First-principles data

## orthorhombic Re3Ti (Immm, no. 71)
r2SCAN results
mean atomic volume: 14.8 Å3/atom

## monoclinic Al7Zn3 (C2/m, no. 12)
r2SCAN results
absorption cross section per unit volume of a small sphere in water from 400 to 700 nm: 3.7 μm²/μm³
absorption cross section per unit volume of a small sphere in water from 700 to 1350 nm: 1.2 μm²/μm³

## CaTi2O5 (Pmmn)
r2SCAN results
ε∞: 3.98
lattice contribution to the static dielectric constant: 7.86
real part of the refractive index: 2.00
optical birefringence: 0.095
R (below Eg): 0.110
electronic polarizability: 12.2 Å³ per formula unit

## Li2PbMnI6 (R3)
r2SCAN+U+rVV10 results
me*: 2.10 m₀

## tetragonal Zn2MoTi5 (I4/mmm, no. 139)
r2SCAN results
ε2^inter(0.5 eV): 73
ε2^inter(0.75 eV): 49
ε2^inter(1 eV): 27
ε2^inter(1.25 eV): 25
ε2^inter(1.5 eV): 24
ε2^inter(2 eV): 20

## rhombohedral ordered InAs0.875Sb0.125 (R3, no. 146), uniaxially strained by -3% along [11-20]
PBEsol results
c lattice constant: 13.06 angstrom
theoretical density: 6.256 g cm⁻³
mean nearest-neighbor separation: 2.640 angstrom
minimum first-shell distance around In: 2.625 angstrom
longest center-to-vertex distance in the In coordination polyhedron: 2.836 angstrom
average strain perpendicular to the loading direction: 0.918 %

## a-Hf0.7Sc0.3O1.13N0.48 on GaN
dielectric-dependent PBE0 results
remark: a learned potential made the glass
theoretical electronic band gap of the insulating layer: 4.19 eV

## Ru2CuAl3, (010) film, about 12 Å thick ({110} on the underlying cubic axes), with Ir for the outermost Ru
PBEsol results
density of states within about 0.2 eV of the Fermi energy: 0.359 states/eV per atom

## rutile CrO2
OFR2 results
remark: not the ground state
density of states within about 0.2 eV of the Fermi energy: 0.557 states/eV per atom
largest local magnetic moment (spin contribution): 1.858 μ_B

## MnGa3Nb11WO36 (P1), (001) surface
r2SCAN results
surface energy γ: 0.61 J/m²

## orthorhombic ordered Hf2.5Zr0.5ZnO (Amm2, no. 38), under 16 GPa
rev-vdW-DF2 results
density of states within about 0.2 eV of the Fermi energy: 0.627 states/eV per atom

## triclinic PtSi3As2 (P1, no. 1), sulfur atom occupying an arsenic lattice site (S_As), Wyckoff site 1a, (x, y, z) = (0.94, 0.56, 0.59), atomic chemical potentials minimizing the defect formation energy
r2SCAN with HSE06 band edges results
remark: further charges may be stable
formation energy for EF in the middle of the band gap: 0.66 eV